| crystal | symmetry | system | theory | remark | result |
|---|---|---|---|---|---|
| beta-Ti2Se | - | absolute temperature 300 K | r²SCAN | - | frequency ω at which the normalized cumulative κ_L of 100 nm grains reaches 50% 93 cm-1; frequency ω at which the normalized cumulative κ_L of 100 nm grains reaches 90% 174 cm-1 |
| lanthanum arsenide LaAs5 | P21/m, no. 11 | - | r²SCAN | - | EFG tensor eigenvalue V_zz for La -8.44 ×10²¹ V/m²; quadrupole asymmetry parameter for lanthanum 0.79; magnitude of the La quadrupole coupling constant 42.0 MHz; highest nuclear quadrupole resonance frequency of lanthanum 8.41 MHz |
| CrB-type vanadium monoboride | - | - | r2SCAN+rVV10 | - | magnetization M 0.0 μB/atom |
| vanadium titanium niobium sulfide VTiNbS6 | Cm, no. 8 | -2.25% [010] uniaxial strain | PBEsol+DMFT | - | maximum PM-phase persistent d-shell moment 0.710 μ_B; largest equal-time local magnetic moment of any d shell 1.863 μ_B; quasiparticle mass renormalisation 1.423 |
| S3 Se5 Sn4 | Pm, no. 6 | - | PET-MAD-S 1.6+D3(BJ) (machine-learned potential) | - | average volume per atom 25 Å³/atom |
| calcium cadmium tin selenide CaCdSn2Se4 | P2/m, no. 10 | H interstitial (H_i) | HSE06 | - | (+/0) donor level above the valence band 0.27 eV; (+/0) donor level below the conduction band 0.00 eV |
| Hf2 Se4 Te2 Zr1 | P3m1, no. 156 | - | rVV10 | - | frequency of the lowest Γ-point optical mode (negative values denote imaginary frequencies) 17.72 cm-1 |
| Na2HgPb | F-43m | - | r²SCAN | - | bulk elastic modulus 29 GPa |
| RbFeOsO6 | P312 | - | r2SCAN+U | - | EFG tensor eigenvalue V_zz for Rb -2.97 ×10²¹ V/m²; quadrupole asymmetry parameter for rubidium 0.00; magnitude of the Rb quadrupole coupling constant 9.59 MHz; highest nuclear quadrupole resonance frequency of rubidium 4.79 MHz; EFG tensor eigenvalue V_zz for Fe -0.50 ×10²¹ V/m²; quadrupole asymmetry parameter for iron 0.14 |
| Ba2Pd(PO4)2 | C2/m | electrons | HSE06+SOC | - | thermoelectric power (TEP) at 900 K with doping of 1e+18 per cubic centimetre -765 uV/K; thermoelectric power (TEP) at 900 K with doping of 1e+19 per cubic centimetre -567 uV/K; thermoelectric power (TEP) at 900 K with doping of 1e+20 per cubic centimetre -367 uV/K; thermoelectric power (TEP) at 900 K with doping of 1e+21 per cubic centimetre -160 uV/K |
| intermetallic Ta4Co5 | I4/mmm, no. 139 | - | r²SCAN | - | bulk elastic modulus 220 GPa |
| magnesium chromium oxide Mg3Cr2O7 | Cmc21, no. 36 | temperature: 300 | HSE06 | without scattering by spins | lattice thermal conductivity along the most conductive direction at room temperature from the Boltzmann transport equation with HSE06 4.87 W/m·K; direction-averaged LTC in the isotopically pure limit at room temperature (phonon BTE at the HSE06 level) 4.52 W/m·K; lattice thermal conductivity along the a axis at room temperature from the Boltzmann transport equation with HSE06 3.87 W/m·K; lattice thermal conductivity κ_b at room temperature from HSE06 BTE calculations 4.87 W/m·K; lattice thermal conductivity along the c axis at room temperature (BTE, HSE06) 4.76 W/m·K |
| intermetallic Zn3Ga5 | R-3m, no. 166 | - | r²SCAN | metallic, and in good metals electrons carry most of the heat | B/G 2.68; P-wave velocity V_P 3.87 km/s; transverse sound velocity 1.93 km/s; mean sound velocity v_m 2.17 km/s; T_D 253 K; amorphous limit of the lattice thermal conductivity 0.66 W/m·K |
| BaSeO4 | P21/c | - | r²SCAN | - | mean atoms-in-molecules (AIM) basin volume for Ba 23.9 Å³; mean atoms-in-molecules (AIM) basin volume for Se 8.3 Å³; mean atoms-in-molecules (AIM) basin volume for O 16.8 Å³ |
| potassium aluminum chromium oxide KAlCr2O8 | P-3m1, no. 164 | - | r²SCAN | - | magnitude of the Al quadrupole coupling constant 0.453 MHz; highest nuclear quadrupole resonance frequency of aluminum 0.136 MHz; EFG tensor eigenvalue V_zz for Cr -0.037 ×10²¹ V/m²; quadrupole asymmetry parameter for chromium 0.00; magnitude of the Cr quadrupole coupling constant 0.133 MHz; highest nuclear quadrupole resonance frequency of chromium 0.066 MHz |
| zirconium niobium selenide Zr2NbSe4 | C2/m, no. 12 | - | r²SCAN | - | elastic constant C46 16.1 GPa |
| C14H16FeN2O6 | P21/c, no. 14 | - | r2SCAN+rVV10 | - | EFG tensor eigenvalue V_zz for N -7.27 ×10²¹ V/m²; quadrupole asymmetry parameter for nitrogen 0.21; magnitude of the N quadrupole coupling constant 3.59 MHz; highest nuclear quadrupole resonance frequency of nitrogen 2.88 MHz; EFG tensor eigenvalue V_zz for Fe 18.5 ×10²¹ V/m²; quadrupole asymmetry parameter for iron 0.26 |
| Al2 As6 Ga5 Sb1 | R3m, no. 160 | +1% [11-20] uniaxial strain | MACE-MPA-0 (machine-learned potential) | - | frequency of the lowest Γ-point optical mode (negative values denote imaginary frequencies) 29.08 cm-1 |
| intermetallic CuGaZn | P4/nmm, no. 129 | at the lattice parameters of CuGaAl | PBEsol | - | intrinsic resistivity at 300 K 6 μΩ-cm |
| GaAs(100) with an InP(100) overlayer, lattice match 2 | - | - | r2SCAN+rVV10 with dielectric-dependent hybrid r2SCAN band edges | - | valence band lineup (InP measured from GaAs) -0.42 eV |
| Ba1 F1 S2 Sc1 | P4/mmm, no. 123 | - | r²SCAN | - | enthalpy of formation -2.9 eV per atom |
| Ag2Au2SnGeO4 | C2 | 1 + 1 superlattice | DD-RSH-CAM | - | calculated energy gap 1.9 eV |
| UNiGa5 | P4/mmm | - | r²SCAN | - | magnitude of the U spin magnetic moment with spin-orbit coupling 1.99 μ_B |
| Ni1 O4 Te1 | Imma, no. 74 | - | r2SCAN+U | - | EFG tensor eigenvalue V_zz for Ni 5.81 ×10²¹ V/m²; quadrupole asymmetry parameter for nickel 0.08; magnitude of the Ni quadrupole coupling constant 22.8 MHz; highest nuclear quadrupole resonance frequency of nickel 11.4 MHz; EFG tensor eigenvalue V_zz for Te -26.8 ×10²¹ V/m²; quadrupole asymmetry parameter for tellurium 0.50 |